Calculated properties

r2SCAN+D4 run on ordered GaSe0.75S0.25 in P63mc finished: magnetic moment = 0.00 Bohr magnetons per atom
r2SCAN0 run on strontium calcium silver oxide Sr23Ca8AgO32 in P4/mmm (remark: the magnetic order is undecided) finished: magnetic moment = 0.02 Bohr magnetons per atom